Computed values

Task: estimate the r²SCAN+U result for FeHAs2O7 (P1).
Answer: largest atomic moment 3.99 μB, magnetisation 0.00 T and lead of parallel spins over the best other order -19 meV per magnetic atom

Task: estimate the PBE result for orthorhombic Zr4VSb3 (Cmcm, No. 63).
Answer: largest atomic moment 1.95 μB, magnetisation 0.00 T, size of the spin polarisation at Fermi level 0.0 % and lead of parallel spins over the best other order -31 meV per magnetic atom

Task: estimate the HSE06 result for cubic double perovskite Sr2CrMoO6.
Answer: largest atomic moment 2.35 μB, magnetisation 0.00 T and lead of parallel spins over the best other order -35 meV per magnetic atom

Q: What does r2SCAN give for orthorhombic La3N2 (Immm, No. 71) (remark: the magnetic order is undecided)?
A: The largest atomic moment is 0.03 μB, the magnetisation is 0.04 T and the size of the spin polarisation at Fermi level is 3 %.

Task: estimate the r2SCAN result for tetragonal Mn4Si (I4/m, No. 87).
Answer: largest atomic moment 3.37 μB, magnetisation 0.00 T, size of the spin polarisation at Fermi level 0.0 % and lead of parallel spins over the best other order -209 meV per magnetic atom

Q: What does r2SCAN give for cubic NpF4 (Pm-3m, No. 221) (remark: the magnetic order is undecided)?
A: The largest atomic moment is 2.63 μB, the magnetisation is 0.14 T and the lead of parallel spins over the best other order is -1 meV per magnetic atom.

Task: estimate the r2SCAN result for Cs3CoS3 (C2/c).
Answer: largest atomic moment 2.49 μB, magnetisation 0.00 T and lead of parallel spins over the best other order -7.6 meV per magnetic atom

Q: What does r2SCAN give for tetragonal FeCo3 (P4/mmm, No. 123)?
A: The largest atomic moment is 3.03 μB, the magnetisation is 2.23 T, the size of the spin polarisation at Fermi level is 58 % and the lead of parallel spins over the best other order is 106 meV per magnetic atom.